Computed values

Ba3In2O5Cl2 [I4/mmm]; DFT (r2SCAN); compression modulus: 73 GPa
GaAlIn₂P₃As [Cm]; r2SCAN+SOC; volume per atom: 23.5 Å³/atom
Cs4Au2O [C2/m]; DFT (r2SCAN); calculated bandgap energy: 0.98 eV
4H-SiC [P6₃mc], silicon vacancy neighboring vanadium at the silicon position; DFT (r2SCAN) (remark: V_Si–v_Si(0) can rearrange into a lower defect; V_Si–v_Si can rearrange into a lower defect); (−/0) defect level above the top of the valence band: 1.16 eV
TlScI₄ (thallium scandium iodide) [C2/m]; r2SCAN+rVV10 shifted to the HSE06 gap; static refractive index n(0): 2.28; ε_inf: 5.18; index of refraction n for 589 nm light: 2.47; static electronic birefringence: 0.201; 589 nm birefringence: 0.317; direct absorption onset at α = 1 μm⁻¹: 2.50 eV
Mg₂CdZn₂S₅ (magnesium cadmium zinc sulfide) [I4̄m2], biaxially strained by +3% in the (001) plane; r2SCAN+D4; calculated lowest direct band-gap energy E_dir: 2.667 eV
Ti₂Ir₂Sn intermetallic [P4/mbm]; DFT (r2SCAN); C11: 267 GPa; C12: 182 GPa; C13: 113 GPa; C33: 375 GPa; C44: 78.4 GPa; C66: 66.3 GPa
RbPrO₂ (rubidium praseodymium oxide) [R3̄m]; r2SCANh (remark: 4f levels left out); calculated lowest direct bandgap: 4.61 eV; calculated Eg^SOC: 4.54 eV